| Crystal | Symmetry | Case | Theory | Remark | Result |
|---|---|---|---|---|---|
| non-crystalline Si0.57La0.23Ta0.2O1.985 | - | - | r2SCAN meta-GGA | a learned potential made the glass | formation energy -3.109 eV/atom |
| LuPdSn | No. 189 | - | r2SCAN meta-GGA | - | wavelength (dip in reflectance) 470 nm; reflectance (dip in reflectance) 41 % |
| TaMn2Si | No. 225 | - | DFT (PBEsol) | without LO-TO splitting | top optical phonon 320 cm-1 |
| Y2CuAl3 | No. 166 | - | r2SCAN meta-GGA | - | volume 19.3 Å³/atom |
| CoAlO3 | No. 148 | - | PET-OMat-S (machine-learned potential) | - | lowest optical phonon at the zone centre (negative if imaginary) 295.8 cm⁻¹ |
| LaNb7O12 | No. 14 | n-type carriers | HSE06 hybrid DFT | - | Seebeck coefficient at 600 K (doping 1e+18 per cm³) -675 μV/K; Seebeck coefficient at 600 K (doping 1e+19 per cm³) -476 μV/K; Seebeck coefficient at 600 K (doping 1e+20 per cm³) -278 μV/K; Seebeck coefficient at 600 K (doping 1e+21 per cm³) -85 μV/K |
| Nb2P3 | No. 187 | - | DFT (PBEsol) | doubtful | resistivity times mean free path, ρλ (along c) 23.90 10⁻¹⁶ Ω m² |
| HgZnSe2 | I-42d | - | r²SCAN+rVV10 and r²SCAN | - | elastic constant (C11) 77.3 GPa; elastic constant (C12) 53.4 GPa; elastic constant (C13) 52.7 GPa; elastic constant (C33) 73.8 GPa; elastic constant (C44) 28.6 GPa; elastic constant (C66) 29.3 GPa |
| K3MoS3 | No. 12 | - | r²SCAN+rVV10 | - | energy above hull 0.0 meV/atom; cohesive energy 3.75 eV/atom; density 2.63 g/cm³ |
| ZnHg2SSe2 | P3m1 | - | PBEsol+D3(BJ) | - | density of states within about 0.2 eV of the Fermi level 0.442 states/eV per atom |
| P6/mmm TaB2(10-11) on Cmce LaOS(201) | - | - | r²SCAN+rVV10 | this method failed a lab check: work of separation | work of separation 1.71 J/m² |
| Sc2In3AlN6 | No. 65 | - | DFT (PBEsol) | - | bulk modulus 195 GPa |
| CdGaAsTe | No. 160 | - | DFT (PBEsol) | without LO-TO splitting | top optical phonon 223 cm-1 |
| Co7Ni2 | No. 162 | - | r²SCAN + SOC | - | orbital moments (spins along c, Ni) 0.044 μB; orbital moments (spins along [1 −1 0], Ni) 0.040 μB |
| TaNiTe2 | No. 14 | - | r²SCAN+rVV10 | - | energy of formation -0.42 eV/atom |
| NH4Sb4F13 | No. 82 | - | r²SCAN shifted to the HSE06 gap | - | refractive index at 589 nm (across c) 1.65; refractive index at 589 nm (along c) 1.68 |
| UOS | No. 129 | Br on the S site (Br_S), on 1 of 8 sublattice sites | HSE06 hybrid DFT | - | net spin moment of the cell 16.93 μB; largest spin moment on one atom 1.750 μB |
| Sr2NiIrO6 | P21/c | - | r²SCAN+U | - | electron density of states mass 9.3 m_e; effective density of conduction states at 300 K 7.1e+20 per cm³; distance to the next conduction band of its spin 0.00 eV; hole mass 6.0 m_e; hole density of states mass 13 m_e; effective density of valence states at 300 K 1.2e+21 per cm³ |
| ordered Cs0.5Li0.5Cl | No. 15 | - | r²SCAN+rVV10 | - | rms displacement along one axis at 0 K (Cs) 0.052 Å; rms displacement along one axis at 0 K (Li) 0.091 Å; rms displacement along one axis at 0 K (Cl) 0.069 Å |
| GaTiV2O6 | R3 | - | r²SCAN+U | - | energy above hull 62 meV/atom; density 5.13 g/cm³ |
| Bi2PoTeSe | No. 166 | - | r²SCAN+rVV10 | - | shear modulus 19 GPa; Young's modulus 47 GPa |
| ScCrS3 | No. 148 | - | r2SCAN meta-GGA | - | mean on site force constant (Sc) 133 N/m; mean on site force constant (Cr) 175 N/m; mean on site force constant (S) 131 N/m |
| HfV2SiC4 | No. 156 | - | PET-OMAD-S (machine-learned potential) | without LO-TO splitting | top optical phonon 774 cm-1 |
| fcc Au(111) grown on cubic YbHg(111) | - | - | r²SCAN+rVV10 | - | work of separation 2.46 J/m²; shortest distance across 2.83 Å; contact potential 2.53 eV |